When K7Nb4Se12 (No. 189) (bands: r2scan, kelvin: 600) is calculated with r2SCAN+DMFT on the frontier bands at 600 K, paramagnetic, the band gap in the paramagnetic state (frontier-band DMFT) is 0.0 eV and the long-lived local moment along one axis from paramagnetic DMFT on the frontier bands is 0.7 μ_B.